Computed values

CuBiO<sub>3</sub>(100) surface (Pnma, no. 62), 13.2 Å thick; DFT-HSE06 (remark: doubtful: it includes the strain energy of another functional's geometry); surface energy 0.38 J/m2
V<sub>2</sub>CH(10-11) surface (P3m1, no. 156); DFT-r2SCAN; surface energy 1.86 J/m2
AgZn<sub>2</sub>InSe<sub>4</sub>(102) surface (I-4, no. 82); r2SCAN+rVV10; surface energy 0.51 J/m2
Zr6N (P-31m), (21-31) surface; DFT-r2SCAN; surface energy 1.88 J/m2
Mn<sub>2</sub>Ni<sub>8</sub>Ga<sub>4</sub>AlSi(0001) surface (R-3m, no. 166); DFT-r2SCAN; surface energy 1.42 J/m2
Mo<sub>2</sub>SiGe<sub>3</sub>(010) surface (Cm, no. 8), 9.8 Å thick; MACE-MPA-0 (machine-learned potential); surface energy 1.93 J/m2
LiFe<sub>2</sub>GaRh<sub>2</sub>O<sub>8</sub>(001) surface (P4<sub>3</sub>2<sub>1</sub>2, no. 96); r2SCAN+U; surface energy 1.55 J/m2
HfGe<sub>7</sub>Si<sub>4</sub>Se<sub>24</sub>(001) surface (P1, no. 1); r2SCAN+rVV10; surface energy 0.55 J/m2
LiPdSb (P63/mmc), (0001) surface; DFT-r2SCAN; surface energy 0.46 J/m2
Mo<sub>3</sub>B<sub>2</sub>(111) surface (P4/mbm, no. 127); DFT-r2SCAN; surface energy 3.08 J/m2
ZrWMo (Imma), (101) surface, ending in half a plane of Mo over Zr; DFT-r2SCAN; surface energy 3.00 J/m2
BaNi2(AsO4)2 (R-3), (01-12) surface, ending in O over Ni; r2SCAN+U; surface energy 0.74 J/m2
Ni3V2O8 (Cmce), (110) surface; r2SCAN+U; surface energy 1.06 J/m2
tetragonal AgO(101) surface; DFT-r2SCAN (remark: may be polar); surface energy 0.98 J/m2
Zr<sub>5</sub>AlPb<sub>2</sub>(101) surface (I4/mcm, no. 140), 7.4 Å thick; r2SCAN+rVV10 (remark: doubtful: it includes the strain energy of another functional's geometry); surface energy 1.80 J/m2
TiAu2Al (Fm-3m), (110) surface, 11.3 Å film; MS-PBEl (remark: doubtful: it includes the strain energy of another functional's geometry); surface energy 1.40 J/m2
FeTe<sub>2</sub>(101) surface (Pnma, no. 62), spin polarisation off; r2SCAN+rVV10; surface energy 0.95 J/m2
ZrIn<sub>3</sub>(114) surface (I4/mmm, no. 139), top layer ZrIn<sub>3</sub>, then ZrIn<sub>3</sub>; DFT-r2SCAN; surface energy 0.83 J/m2
RhPdB(010) surface (Fdd2, no. 43); DFT-r2SCAN; surface energy 1.87 J/m2
InAl<sub>8</sub>(100) surface (I4/mmm, no. 139), 4.4 Å thick; DFT-HSE06 (remark: doubtful: it includes the strain energy of another functional's geometry); surface energy 1.02 J/m2
Ag<sub>3</sub>AsSe<sub>3</sub>(01-12) surface (R3c, no. 161); DFT-r2SCAN; surface energy 0.17 J/m2
Th<sub>2</sub>OsSn(311) surface (Fm-3m, no. 225); r2SCAN+rVV10 (remark: perhaps lowered by a distortion); surface energy 0.44 J/m2
Zr<sub>6</sub>CoBi<sub>2</sub>(21-30) surface (P-62m, no. 189), spin polarisation off; DFT-r2SCAN; surface energy 1.41 J/m2
MgYAlGe<sub>2</sub>(11-20) surface (P3m1, no. 156), 4.2 Å thick; DFT-r2SCAN; surface energy 0.99 J/m2
Ni<sub>2</sub>AgSi(110) surface (P4/mmm, no. 123), 3.9 Å thick; DFT-PBEsol; surface energy 1.64 J/m2
Cs<sub>6</sub>LiGa<sub>4</sub>NbS<sub>12</sub>(010) surface (C2, no. 5); DFT-r2SCAN; surface energy 0.11 J/m2
Ca<sub>3</sub>CdS<sub>4</sub>(210) surface (Pm-3m, no. 221); DFT-r2SCAN; surface energy 0.69 J/m2
double perovskite Ba<sub>2</sub>YSbO<sub>6</sub>(210) surface; DFT-r2SCAN; surface energy 1.37 J/m2
CoPSe(001) surface (Pbca, no. 61), spin polarisation off; r2SCAN+rVV10; surface energy 0.94 J/m2
(100) CeAu4Zn2 surface (I4/mmm), 6.9-Å-thick slab; DFT-PBEsol; surface energy 1.38 J/m2
LiFe<sub>2</sub>I<sub>6</sub>(22-1) surface (C2/c, no. 15); DFT-r2SCAN (remark: perhaps lowered by a distortion); surface energy 0.06 J/m2
Sr<sub>2</sub>MnSi<sub>2</sub>O<sub>7</sub>(110) surface (P-42<sub>1</sub>m, no. 113), top layer half a plane of Mn, then 2 O; r2SCAN+U; surface energy 1.19 J/m2